DFT results

crystal  symmetry  functional  bulk modulus [GPa]
Ca5Y3Mn3Ti5O24  P1  DFT-r2SCAN  173